Calculated properties

Formula & Symmetry & Theory & Elastic constant (C11) [GPa] & Elastic constant (C12) [GPa] & Elastic constant (C13) [GPa] & Elastic constant (C33) [GPa] & Elastic constant (C44) [GPa] & Elastic constant (C66) [GPa] \\
\hline
Ni₁₅Al₄Sb & No. 123 & r²SCAN & 286 & 155 & 159 & 275 & 137 & 139 \\